First-principles data

[r²SCAN] hexagonal Sr3C3Te (P-6m2) (remark: signs depend on the cell's orientation): piezoelectric coefficient d22 = -27.6 pC/N
[r²SCAN] orthorhombic Sr3Cu9Si2 (Immm): 450 nm reflectance = 46 %, 550 nm reflectance = 56 %, 633 nm reflectance = 59 %, 650 nm reflectance = 60 %
[r²SCAN] orthorhombic BeH(BH4) (I2_12_12_1): total mass fraction releasable as H2 = 20.27 %
[r²SCAN] trigonal SrAl2Ge2 (P-3m1), (10-11) surface plane, terminated by Al over Ge: direction-averaged surface stress (tensile positive) = 0.4 N/m